DFT results

2×2×2 charge-density-wave titanium diselenide (TiSe2) by r2SCAN+rVV10 => energy above the ground-state hull 0.0 meV/atom, cohesive energy 4.74 eV per atom, total DOS at the Fermi energy 0.08 per eV per atom, γ_band 0.57 mJ/(mol K²), ρ 5.16 g/cm³; vs experimental value: TiSe2 (P-3m1): cohesive energy = 4.49 eV per atom (heats of formation); TiSe2 (hexagonal, P-3m1): density = 5.26 g/cm³
BiSc3Te2 (Immm, No. 71) by r2SCAN+rVV10, harmonic => high-to-low edge ratio of the lowest-lying vibrational band gap at the r2SCAN level (1 if no gap opens) 1, zero-point energy (r2SCAN) 24.0 meV/atom, S_vib(298 K, r2SCAN) 241.2 J/(mol K)
Ta4BS5 (C2/m) by r2SCAN => energy above the ground-state hull 18 meV/atom, cohesive energy 6.43 eV per atom, total DOS at the Fermi energy 0.20 per eV per atom, γ_band 4.7 mJ/(mol K²), ρ 8.46 g/cm³, formation energy with SOC -1.149 eV per atom
V3As2 (P4/m, No. 83), under biaxial strain of -3% in the (110) plane by PBEsol+DMFT => Sommerfeld coefficient γ 19.660 mJ/(mol K²)
Cs2Mn3S4 (Ibam) by r2SCAN+rVV10 => lattice vibrational entropy at 50 K 47.7 J/(mol K), lattice vibrational entropy at 100 K 122.4 J/(mol K), lattice vibrational entropy at 200 K 238.5 J/(mol K), lattice vibrational entropy at 298 K 319.5 J/(mol K), lattice vibrational entropy at 600 K 469.8 J/(mol K), lattice vibrational entropy at 1000 K 583.2 J/(mol K)
CrHfNbO6 (P4_2nm, No. 102) by r2SCAN+U => C_V at 50 K 19.8 J/(mol K), C_V at 100 K 60.3 J/(mol K), C_V at 200 K 129.6 J/(mol K), C_V at 298 K 167.4 J/(mol K), C_V at 600 K 207.0 J/(mol K), C_V at 1000 K 217.8 J/(mol K)
SrPbHfNbO6 (P4/nmm, No. 129) by PBEsol+DMFT => Sommerfeld coefficient γ 12.71 mJ/(mol K²)
SrCuSb2 (P4/nmm) by r2SCAN+rVV10 => energy above the ground-state hull 26 meV/atom, cohesive energy 3.52 eV per atom, total DOS at the Fermi energy 0.45 per eV per atom, γ_band 4.24 mJ/(mol K²), ρ 6.33 g/cm³, formation energy with SOC -0.602 eV per atom
Ca3Ni6Zn2 (Im-3m, No. 229) by r2SCAN => energy above the ground-state hull 30 meV/atom, cohesive energy 3.55 eV per atom, total DOS at the Fermi energy 0.72 per eV per atom, γ_band 18.7 mJ/(mol K²), ρ 5.79 g/cm³
Ti2AuIn (P4/mmm) by r2SCAN => energy above the ground-state hull 0.0 meV/atom, cohesive energy 4.20 eV per atom, total DOS at the Fermi energy 0.55 per eV per atom, γ_band 5.20 mJ/(mol K²), ρ 9.45 g/cm³, formation energy with SOC -0.422 eV per atom
Ca3In2Ge4 (C2/m, No. 12) by r2SCAN => energy above the ground-state hull 72 meV/atom, cohesive energy 3.45 eV per atom, total DOS at the Fermi energy 0.12 per eV per atom, γ_band 2.43 mJ/(mol K²), ρ 4.85 g/cm³
HgInAsSe (R3m, No. 160) by r2SCAN+rVV10 => lattice vibrational entropy at 50 K 41.2 J/(mol K), lattice vibrational entropy at 100 K 83.2 J/(mol K), lattice vibrational entropy at 200 K 141.2 J/(mol K), lattice vibrational entropy at 298 K 178.8 J/(mol K), lattice vibrational entropy at 600 K 247.2 J/(mol K), lattice vibrational entropy at 1000 K 298.0 J/(mol K)
Na3HoCl6 (P21/c) by r2SCAN+rVV10 => lattice vibrational entropy at 50 K 57 J/(mol K), lattice vibrational entropy at 100 K 150 J/(mol K), lattice vibrational entropy at 200 K 291 J/(mol K), lattice vibrational entropy at 298 K 383 J/(mol K), lattice vibrational entropy at 600 K 553 J/(mol K), lattice vibrational entropy at 1000 K 680 J/(mol K)
HfRuGe (P-6m2, No. 187) by PBEsol+DMFT => Sommerfeld coefficient γ 5.028 mJ/(mol K²)
PdCu4Zn4 (I4/mmm, No. 139) by r2SCAN => energy above the ground-state hull 35 meV/atom, cohesive energy 3.02 eV per atom, total DOS at the Fermi energy 0.29 per eV per atom, γ_band 6.21 mJ/(mol K²), ρ 9.00 g/cm³
Ba2Pd4Ga3Si (P-4m2, No. 115) by r2SCAN => energy above the ground-state hull 69 meV/atom, cohesive energy 4.04 eV per atom, total DOS at the Fermi energy 0.53 per eV per atom, γ_band 12.6 mJ/(mol K²), ρ 7.42 g/cm³